Simulation summary

* sodium azide (NaN₃) (R3̄m, No. 166): PBEsol unit-cell volume (hexagonal axes, Z = 3) 174.8 Å³
* LaTlS2 (R3m): HSE06 volume of the unit cell (hexagonal axes, 12 atoms) 356.8 Å³
* HfAuSn (F-43m): r2SCAN cell volume V (Z = 4) 270.2 Å³, volume per atom 22.52 Å³
* CoAg (R3̄m, No. 166): LDA volume of the conventional unit cell (hexagonal axes, Z = 3) 79.19 Å³, volume per atom 13.20 Å³
* Rh₆CoPt (Cmmm, No. 65): HSE06 (remark: doubtful) unit-cell volume 218.6 Å³, number of formula units Z 2
* BaPd₅Sb₄ (P4/n, No. 85): r2SCAN unit cell volume 485.6 Å³, number of formula units Z 2
* Cd₂MnI₂Cl₄ (C2/m, No. 12): r2SCAN+rVV10 conventional cell volume (Z = 2) 518.8 Å³, volume per atom 28.82 Å³
* LaGaBi₂ (P6/mmm, No. 191): r2SCAN+rVV10 conventional cell volume (Z = 6) 701.3 Å³
* TaNbCSi (R3m, No. 160): PET-OMAD-S (machine-learned potential) cell volume V (hexagonal axes) 165.9 Å³, number of atoms in the cell 12, volume per atom 13.83 Å³
* PdGaSn (F4̄3m, No. 216): LDA cell volume (Z = 4) 233.5 Å³, volume per atom 19.46 Å³
* Cs₂GaCl₅ (I4mm, No. 107): r2SCAN unit cell volume 555.7 Å³, number of formula units Z 2
* Ir₄Si₃ (I4/mmm, No. 139): r2SCAN unit-cell volume (14 atoms) 188.0 Å³
* LiMoO₃ (R3̄c, No. 167): PBEsol cell volume V (hexagonal axes) 308.2 Å³, number of atoms in the cell 30
* LiYGa₄ (P6̄m2, No. 187): r2SCAN cell volume 110.5 Å³, number of atoms in the cell 6
* Pt₂Co₃Ni₂Al₇ (P2/m, No. 10): BEEF-vdW (remark: doubtful) unit cell volume (Z = 1) 179.1 Å³, volume per atom 12.80 Å³
* InGa₃Al₄P₈ (R3m, No. 160): GFN1-xTB (tight binding) unit cell volume (hexagonal axes) 1068 Å³, number of formula units Z 3